DFT results

Within r2SCAN, Mg2ZrIn3 [Cmmm] is found to have a Zr 4d PDOS at EF (states/eV/Zr atom) of 0.88, an In 5s PDOS at EF (states/eV/In atom) of 0.049 and an In 5p PDOS at EF (states/eV/In atom) of 0.22.

Within r2SCAN, Hf2TiTaN [P4/mmm] is found to have a Hf 5d PDOS at EF (states/eV/Hf atom) of 0.45, a Ti 3d PDOS at EF (states/eV/Ti atom) of 0.59, a Ta 5d PDOS at EF (states/eV/Ta atom) of 0.80 and a N 2p PDOS at EF (states/eV/N atom) of 0.022.

LaMn4B4 [P2/c] was studied in r2SCAN, where its La 5d PDOS at EF (states/eV/La atom) equals 0.34, its La 4f PDOS at EF (states/eV/La atom) equals 0.064, its Mn 3d PDOS at EF (states/eV/Mn atom) equals 0.77 and its B 2p PDOS at EF (states/eV/B atom) equals 0.16.

Within r²SCAN+rVV10, SrSnP [P4/nmm] is found to have a Sr 4d PDOS at EF (states/eV/Sr atom) of 0.10, a Sn 5s PDOS at EF (states/eV/Sn atom) of 0.044, a Sn 5p PDOS at EF (states/eV/Sn atom) of 0.35 and a P 3p PDOS at EF (states/eV/P atom) of 0.30.

Within r2SCAN, YSc5 [R32] is found to have an Y 4d PDOS at EF (states/eV/Y atom) of 0.70 and a Sc 3d PDOS at EF (states/eV/Sc atom) of 0.76.

ordered Ta2Sn0.5Ge0.5C [P-6m2] was studied in r2SCAN, where its Ta 5d PDOS at EF (states/eV/Ta atom) equals 0.52, its Sn 5s PDOS at EF (states/eV/Sn atom) equals 0.039, its Sn 5p PDOS at EF (states/eV/Sn atom) equals 0.19, its Ge 4s PDOS at EF (states/eV/Ge atom) equals 0.028, its Ge 4p PDOS at EF (states/eV/Ge atom) equals 0.14 and its C 2p PDOS at EF (states/eV/C atom) equals 0.091.

Within r2SCAN, Hf4InGaC2 [P-6m2] is found to have a Hf 5d PDOS at EF (states/eV/Hf atom) of 0.38, an In 5s PDOS at EF (states/eV/In atom) of 0.028, an In 5p PDOS at EF (states/eV/In atom) of 0.11, a Ga 4s PDOS at EF (states/eV/Ga atom) of 0.024, a Ga 4p PDOS at EF (states/eV/Ga atom) of 0.12 and a C 2p PDOS at EF (states/eV/C atom) of 0.032.

Fe5As [C2/m] was studied in r2SCAN, where its Fe 3d PDOS at EF (states/eV/Fe atom) equals 0.53, its As 4s PDOS at EF (states/eV/As atom) equals 0.044 and its As 4p PDOS at EF (states/eV/As atom) equals 0.27.

Within r2SCAN, Y4IrAg3 [P4/mmm] is found to have an Y 4d PDOS at EF (states/eV/Y atom) of 0.77, an Ir 5d PDOS at EF (states/eV/Ir atom) of 0.59 and an Ag 4d PDOS at EF (states/eV/Ag atom) of 0.067.

Within r2SCAN, Pd2Te2Se [P21/m] is found to have a Pd 4d PDOS at EF (states/eV/Pd atom) of 0.34, a Te 5s PDOS at EF (states/eV/Te atom) of 0.033, a Te 5p PDOS at EF (states/eV/Te atom) of 0.56 and a Se 4p PDOS at EF (states/eV/Se atom) of 0.39.

Within r2SCAN, HfTaCu [P4/nmm] is found to have a Hf 5d PDOS at EF (states/eV/Hf atom) of 0.85, a Ta 5d PDOS at EF (states/eV/Ta atom) of 0.96 and a Cu 3d PDOS at EF (states/eV/Cu atom) of 0.071.

Within r2SCAN, Sr5Pa3O12 [P-62m] is found to have a Sr 4d PDOS at EF (states/eV/Sr atom) of 0.033, a Pa 6d PDOS at EF (states/eV/Pa atom) of 0.005, a Pa 5f PDOS at EF (states/eV/Pa atom) of 2.10 and an O 2p PDOS at EF (states/eV/O atom) of 0.011.

Within r2SCAN, BaRhPdSi2 [I-4m2] is found to have a Ba 5d PDOS at EF (states/eV/Ba atom) of 0.43, a Rh 4d PDOS at EF (states/eV/Rh atom) of 0.83, a Pd 4d PDOS at EF (states/eV/Pd atom) of 0.44 and a Si 3p PDOS at EF (states/eV/Si atom) of 0.57.

Within r2SCAN, BaMg4Zn [Pmma] is found to have a Ba 5d PDOS at EF (states/eV/Ba atom) of 1.04 and a Zn 3d PDOS at EF (states/eV/Zn atom) of 0.004.

ScFe6Ga6 [Immm] was studied in r2SCAN, where its Sc 3d PDOS at EF (states/eV/Sc atom) equals 0.46, its Fe 3d PDOS at EF (states/eV/Fe atom) equals 0.48, its Ga 4s PDOS at EF (states/eV/Ga atom) equals 0.025 and its Ga 4p PDOS at EF (states/eV/Ga atom) equals 0.26.

Ca2Ag4In3 [Cmce] was studied in r2SCAN, where its Ca 3d PDOS at EF (states/eV/Ca atom) equals 0.37, its Ag 4d PDOS at EF (states/eV/Ag atom) equals 0.049, its In 5s PDOS at EF (states/eV/In atom) equals 0.054 and its In 5p PDOS at EF (states/eV/In atom) equals 0.57.

Within r2SCAN, Au5GaSn4 [P1] is found to have an Au 5d PDOS at EF (states/eV/Au atom) of 0.089, a Ga 4s PDOS at EF (states/eV/Ga atom) of 0.086, a Ga 4p PDOS at EF (states/eV/Ga atom) of 0.39, a Sn 5s PDOS at EF (states/eV/Sn atom) of 0.080 and a Sn 5p PDOS at EF (states/eV/Sn atom) of 0.47.

Within r2SCAN, Ca3PdSi3 [Cmcm] is found to have a Ca 3d PDOS at EF (states/eV/Ca atom) of 0.22, a Pd 4d PDOS at EF (states/eV/Pd atom) of 0.16 and a Si 3p PDOS at EF (states/eV/Si atom) of 0.27.

Within r2SCAN, TiNb2Ga [P4/mmm] is found to have a Ti 3d PDOS at EF (states/eV/Ti atom) of 1.36, a Nb 4d PDOS at EF (states/eV/Nb atom) of 1.02, a Ga 4s PDOS at EF (states/eV/Ga atom) of 0.028 and a Ga 4p PDOS at EF (states/eV/Ga atom) of 0.29.

YAu2In [P63/mmc] was studied in r2SCAN, where its Y 4d PDOS at EF (states/eV/Y atom) equals 0.80, its Au 5d PDOS at EF (states/eV/Au atom) equals 0.11, its In 5s PDOS at EF (states/eV/In atom) equals 0.040 and its In 5p PDOS at EF (states/eV/In atom) equals 0.57.

Within r2SCAN, NiPd2Cu [P4/mmm] is found to have a Ni 3d PDOS at EF (states/eV/Ni atom) of 1.47, a Pd 4d PDOS at EF (states/eV/Pd atom) of 0.52 and a Cu 3d PDOS at EF (states/eV/Cu atom) of 0.21.

Within r2SCAN, LaGa5 [I4/mmm] is found to have a La 5d PDOS at EF (states/eV/La atom) of 0.35, a La 4f PDOS at EF (states/eV/La atom) of 0.12, a Ga 4s PDOS at EF (states/eV/Ga atom) of 0.039 and a Ga 4p PDOS at EF (states/eV/Ga atom) of 0.14.

Pt4Au [R-3m] was studied in r2SCAN, where its Pt 5d PDOS at EF (states/eV/Pt atom) equals 1.70 and its Au 5d PDOS at EF (states/eV/Au atom) equals 0.24.

Within r2SCAN, LaY2Pd [Cmcm] is found to have a La 5d PDOS at EF (states/eV/La atom) of 1.04, a La 4f PDOS at EF (states/eV/La atom) of 0.092, an Y 4d PDOS at EF (states/eV/Y atom) of 0.92 and a Pd 4d PDOS at EF (states/eV/Pd atom) of 0.096.

Er2FeC4 [Ibam] was studied in r2SCAN, where its Er 5d PDOS at EF (states/eV/Er atom) equals 0.021, its Fe 3d PDOS at EF (states/eV/Fe atom) equals 0.067 and its C 2p PDOS at EF (states/eV/C atom) equals 0.014.

Y2RhSnSi [C2/m] was studied in r2SCAN, where its Y 4d PDOS at EF (states/eV/Y atom) equals 0.72, its Rh 4d PDOS at EF (states/eV/Rh atom) equals 0.47, its Sn 5s PDOS at EF (states/eV/Sn atom) equals 0.015, its Sn 5p PDOS at EF (states/eV/Sn atom) equals 0.20 and its Si 3p PDOS at EF (states/eV/Si atom) equals 0.29.

Within r2SCAN, ScPd2Au2 [C2/m] is found to have a Sc 3d PDOS at EF (states/eV/Sc atom) of 0.75, a Pd 4d PDOS at EF (states/eV/Pd atom) of 0.24 and an Au 5d PDOS at EF (states/eV/Au atom) of 0.085.

Gd4PdCd [F-43m] was studied in r2SCAN, where its Gd 5d PDOS at EF (states/eV/Gd atom) equals 0.82, its Gd 4f PDOS at EF (states/eV/Gd atom) equals 0.042, its Pd 4d PDOS at EF (states/eV/Pd atom) equals 0.13 and its Cd 4d PDOS at EF (states/eV/Cd atom) equals 0.014.

EuBiO2F [P21/m] was studied in r2SCAN, where its Eu 5d PDOS at EF (states/eV/Eu atom) equals 0.043, its Eu 4f PDOS at EF (states/eV/Eu atom) equals 3.90, its Bi 6s PDOS at EF (states/eV/Bi atom) equals 0.036, its Bi 6p PDOS at EF (states/eV/Bi atom) equals 0.27, its O 2p PDOS at EF (states/eV/O atom) equals 0.080 and its F 2p PDOS at EF (states/eV/F atom) equals 0.030.

CuAuSi [F-43m] was studied in r2SCAN, where its Cu 3d PDOS at EF (states/eV/Cu atom) equals 0.14, its Au 5d PDOS at EF (states/eV/Au atom) equals 0.15 and its Si 3p PDOS at EF (states/eV/Si atom) equals 0.52.

Within r2SCAN, Y3Mg3C [Fd-3m] is found to have an Y 4d PDOS at EF (states/eV/Y atom) of 1.23 and a C 2p PDOS at EF (states/eV/C atom) of 0.16.

Within r2SCAN, LiPtBi2 [P-3m1] is found to have a Pt 5d PDOS at EF (states/eV/Pt atom) of 0.13, a Bi 6s PDOS at EF (states/eV/Bi atom) of 0.018 and a Bi 6p PDOS at EF (states/eV/Bi atom) of 0.44.